According to r2SCAN+U, NiO8Rb6Si2 in P-1 has a 4p-projected electron count per Rb site in the occupied bands of 6.0, a DOS-weighted average of E − E_VBM over occupied Rb 4p states of -10.31 eV, a 3d-projected electron count per Ni site in the occupied bands of 8.5, a DOS-weighted average of E − E_VBM over occupied Ni 3d states of -1.23 eV, a 3p-projected electron count per Si site in the occupied bands of 0.9 and a DOS-weighted average of E − E_VBM over occupied Si 3p states of -3.84 eV.
According to r2SCAN+rVV10, C9H11AlO2Se in P-1 has a 3p-projected electron count per Al site in the occupied bands of 1.0, a DOS-weighted average of E − E_VBM over occupied Al 3p states of -4.79 eV, a 1s-projected electron count per H site in the occupied bands of 0.8, a DOS-weighted average of E − E_VBM over occupied H 1s states of -5.48 eV, a 2p-projected electron count per C site in the occupied bands of 2.9 and a DOS-weighted average of E − E_VBM over occupied C 2p states of -3.85 eV.
According to r2SCAN+rVV10, Sb2ScZr in R-3m has a 3d-projected electron count per Sc site in the occupied bands of 1.9, an EF-referenced center of mass of the occupied Sc 3d partial DOS of -2.64 eV, a 4d-projected electron count per Zr site in the occupied bands of 3.1, an EF-referenced center of mass of the occupied Zr 4d partial DOS of -2.79 eV, a 5s-projected electron count per Sb site in the occupied bands of 1.6 and an EF-referenced center of mass of the occupied Sb 5s partial DOS of -10.03 eV.
At the r2SCAN meta-GGA level, Ba2Zn5Sn in Cmcm shows a 5p-projected electron count per Sn site in the occupied bands of 4.1 and an EF-referenced center of mass of the occupied Sn 5p partial DOS of -1.55 eV.